Simulation summary

Ru9Co (space group P-6m2) was studied in r²SCAN, where its density of states within about 0.2 eV of the Fermi level equals 0.838 states/eV per atom, its spin polarisation near the Fermi level equals -5.50 % and its largest spin moment on one atom equals 1.770 μB.